When SnHfO3 (R3m) is calculated with DFT (LDA), the conventional cell volume (hexagonal axes, Z = 3) is 206.8 Å³.
We ran PET-OMat-S (machine-learned potential) on AuPN2 (I-42d) and found that its volume of the conventional unit cell is 183.6 Å³ and its number of atoms in the cell is 16.
We ran optB88-vdW on lawrencite (FeCl2) and found that its volume of the conventional unit cell (hexagonal axes) is 186.9 Å³, its number of atoms in the cell is 9 and its volume per atom is 20.77 Å³.
When BiCu2SbS4 (Pmn21) is calculated with r2SCAN+rVV10, the cell volume (16 atoms) is 336.0 Å³.
We ran DFT (r2SCAN) on InGaPBi (P2221) and found that its volume of the unit cell (8 atoms) is 228.1 Å³.
We ran DFT (r2SCAN) on BaHf8C4O8 (P-3m1) and found that its volume of the unit cell (Z = 1) is 327.4 Å³ and its volume per atom is 15.59 Å³.
When Ta2VSi6 (C222) is calculated with DFT-PBE, the unit cell volume (18 atoms) is 254.9 Å³.
We ran DFT (r2SCAN) on Cs2NiI6 (Fm-3m) and found that its conventional cell volume (Z = 4) is 1479 Å³.
When columbite-type NiNb2O6 is calculated with BEEF-vdW, the unit cell volume is 415.8 Å³ and the number of atoms in the cell is 36.
When A15 Ti3Ir (Pm-3n) is calculated with DFT-PBEsol, the conventional cell volume (8 atoms) is 121.8 Å³.
When Pb3MgS4 (Pm-3m) is calculated with r2SCAN+rVV10, the unit cell volume (Z = 1) is 196.2 Å³.
When Cu3Al (P63/mmc) is calculated with vdW-DF-C09, the volume of the conventional unit cell is 96.85 Å³ and the number of atoms in the cell is 8.
We ran DFT-PBE on LiPt2Ga (Fm-3m) and found that its cell volume V (16 atoms) is 222.4 Å³.
When Mn2Rh3P (P-3m1) is calculated with TM, the unit cell volume is 79.44 Å³ and the number of atoms in the cell is 6.
We ran DFT (LDA) on Mg2CdHg2S2Te3 (Cm) and found that its unit cell volume is 571.1 Å³ and its number of formula units Z is 2.
When CaCu3Mn2Ru2O12 (C2/m) is calculated with r2SCAN+U, the cell volume V is 402.4 Å³, the number of atoms in the cell is 40 and the volume per atom is 10.06 Å³.